We ran G0W0@r²SCAN on Ti3C2 MXene [P63/mmc] and found that its excited-electron lifetime at 2 eV from one-shot GW is 5.1 fs, its electron inelastic mean free path λ at 2 eV in the G0W0 approximation is 1.7 nm, its electron inelastic mean free path λ at 5 eV in the G0W0 approximation is 0.3 nm, its G0W0 hole lifetime at 2 eV is 9.8 fs and its G0W0 hole inelastic mean free path at 2 eV is 2.3 nm. When Sr2AuTe [Cmcm] (start: r²SCAN) is calculated with G0W0@r²SCAN, the excited-electron lifetime at 2 eV from one-shot GW is 3.3 fs, the electron inelastic mean free path λ at 2 eV in the G0W0 approximation is 1.3 nm, the G0W0 hole lifetime at 2 eV is 9.6 fs, the G0W0 hole inelastic mean free path at 2 eV is 2.2 nm and the electron inelastic mean free path λ at 5 eV in the G0W0 approximation is 0.6 nm.